1. Fe3Co3Pt2 (P21/m), 2 + 2 superlattice: PBEsol+DMFT Sommerfeld constant 129.92 mJ/(mol K²)
2. MoNiAs (P-62m): r2SCAN E_hull 47 meV atom⁻¹, cohesive energy (E_coh) 4.59 eV per atom, electronic DOS g(E_F) 0.82 per eV per atom, unrenormalised electronic heat capacity coefficient 5.82 mJ/(mol K²), mass per unit volume 9.51 g/cm³